Task: estimate the DFT-r2SCAN result for orthorhombic H3GaNF3 (#39) ((010) biaxial strain, ε = +1.5%).
Answer: maximum distance from F to its first-shell neighbors 1.979 Å and strain along the (010) plane normal -1.052 %